Simulation summary

[DFT (r2SCAN)] ordered Mg1.5Zn3.5Pd (#166): shear modulus = 42.9 GPa, Young's modulus = 110 GPa, Poisson ratio = 0.29, density = 6.42 g/cm³, hydrostatic bulk modulus = 86.5 GPa, universal anisotropy index = 0.09
[r²SCAN + SOC] In2GaAs3 (#119), valence-band holes (remark: The undoped crystal's own electrons and holes change the coefficient by 10 μV/K or more up to 10¹⁹ per cm³ at 600 K and up to 10¹⁹ at 900 K, and the second set's often at heavier doping and lower temperature too. Those values, of which some even have their sign reversed, hang on the gap, and on giving electrons and holes the same relaxation time. r2SCAN usually makes a gap too narrow. HSE06 gives these bands a gap of 0.49 eV): Seebeck coefficient at 600 K (doping 1e+18 per cm³) = -15 μV/K, Seebeck coefficient at 600 K (doping 1e+19 per cm³) = 325 μV/K, Seebeck coefficient at 600 K (doping 1e+20 per cm³) = 183 μV/K, Seebeck coefficient at 600 K (doping 1e+21 per cm³) = 76 μV/K
[r²SCAN with HSE06 band edges] Pd5B2/Ge(111) (remark: this method failed its lab check): electron barrier = 0.61 eV, hole barrier = 0.04 eV
[DFT (r2SCAN)] La5Ru3Ge2 (#199): states at the Fermi level = 0.97 per eV per atom
[r²SCAN+rVV10] a-Ge21Se64Sn15 (remark: a learned potential made the glass): harmonic heat capacity (500 K) = 0.293 J/(g K), harmonic heat capacity (600 K) = 0.294 J/(g K)
[WC] Mn2PtSn (#216) (remark: not the ground state): density of states within about 0.2 eV of the Fermi level = 1.546 states/eV per atom, mean Fermi velocity = 1.937 10⁵ m/s, spin polarisation near the Fermi level = -73.55 %, largest spin moment on one atom = 3.711 μB
[SCAN0] Lu2Ge2O5 (#164): computed band gap = 2.12 eV
[DFT (PBEsol)] Fe6BeGa (#141): shear modulus = 66 GPa, Young's modulus = 175 GPa
[MACE-MPA-0 (machine-learned potential)] ordered GeS0.5Te0.5 (#160), biaxially strained by +1.5% in the (0001) plane: volume = 24.6 Å³ per atom
[r²SCAN+rVV10] CoPdSe4 (P2/m) (remark: metallic, and in good metals electrons carry most of the heat): bulk over shear modulus = 2.38, longitudinal sound speed = 3.85 km/s, transverse sound speed = 2.00 km/s, mean sound speed = 2.24 km/s, Debye temperature = 251 K, minimum lattice thermal conductivity = 0.62 W/(m K)
[DFT (r2SCAN)] ZnVAsO6 (#163): electron density of states mass = 1.5 m_e, effective density of conduction states at 300 K = 4.8e+19 per cm³, distance to the next conduction band = 0.00 eV, hole mass = 2.2 m_e, hole density of states mass = 9.9 m_e, effective density of valence states at 300 K = 7.8e+20 per cm³
[hybrid DFT (HSE06)] C6H4N8O3 (#15): computed least direct gap = 3.72 eV, computed band gap with spin-orbit coupling = 3.57 eV
[DFT (r2SCAN)] CaTlO3 (Pm-3m): bulk modulus = 122 GPa
[DFT (r2SCAN)] Ba2Pt4In3Bi (P-4m2): unscreened plasma energy of free electrons = 3.80 eV, least unscreened plasma energy over polarisations = 1.97 eV, lowest plasmon = 10.54 eV, plasmonic quality −ε1/ε2 at 633 nm = 0.91, sunlight absorbed by an opaque piece = 37 %, daylight through a 10 nm film = 39 %
[DFT (r2SCAN)] VRuPtAu (Pmmm), +3% biaxial strain in the (100) plane (remark: doubtful): lattice constant a = 3.684 Å, lattice constant b = 3.985 Å, lattice constant c = 4.168 Å, density = 14.76 g/cm³, mean distance to the nearest neighbour = 2.714 Å, shortest distance from V to its first shell of neighbours = 2.714 Å
[r²SCAN+U] NiSiO4 (#12): volume = 12.3 Å³ per atom